r2SCAN gives Fe3GaC [R-3m, rhombohedral] a net moment of 0.00 μB/formula unit. PBEsol gives Mg16Co15SnGe16 [I-42m] a net moment of 0.00 μB/formula unit. r2SCAN gives B-tantala [C2/c, monoclinic] a net moment of 0.00 μB/formula unit. r²SCAN+rVV10 gives NaCd4BiAs4 [P2/m, monoclinic] a net moment of 0.00 μB/formula unit. r2SCAN gives Rh2H3 [R3m, rhombohedral] (remark: the magnetic order is undecided) a net moment of 0.4 μB/formula unit. r²SCAN+rVV10 gives Bi12Hf9Te16 [P-3, trigonal] a net moment of 0.00 μB/formula unit. PBE+rVV10L predicts that V3Se4 [C2/m] (remark: other calculations of this phase find no net moment) has a net moment of 1.96 μB/formula unit. r2SCAN predicts that LiAlS2 (lithium aluminum disulfide) [Pna21, orthorhombic] has a net moment of 0.00 μB/formula unit.